crystal & symmetry & system & theory & orientationally averaged κph at T = 300 K from the BTE with HSE06 force constants and an artificial mass for one element [W/mK] & phonon thermal conductivity κph in the best heat-conducting direction at 300 K from HSE06 Boltzmann transport, with the mass of one atomic species altered [W/mK] & smallest principal value of the HSE06 BTE lattice thermal conductivity tensor at 300 K with the mass of one element artificially altered [W/mK] & HSE06 BTE anisotropy factor of κ_lat (max/min over directions) at T = 300 K with the mass of one atomic species changed & mean lattice thermal conductivity κl at 300 K from HSE06 Boltzmann transport, with all elements monoisotopic and one assigned a different mass [W/mK] & mean frequency-normalised phonon broadening at 300 K from HSE06 Boltzmann transport with one element's atomic mass artificially changed [%] \\
\hline
trigonal Mg12SeS22 & No. 143 & temperature: 300, mass of: Se, mass: 32.1 & Boltzmann equation in the hybrid HSE06, with Se's mass set to 32.1 & 2.62 & 2.79 & 2.26 & 1.23 & 2.64 & 1.97 \\
monoclinic Cd2Sn2AsP3 & No. 5 & temperature: 300, mass of: As, mass: 31.0 & Boltzmann equation in the hybrid HSE06, with As's mass set to 31 & 16.93 & 18.08 & 15.65 & 1.16 & 17.67 & 0.49 \\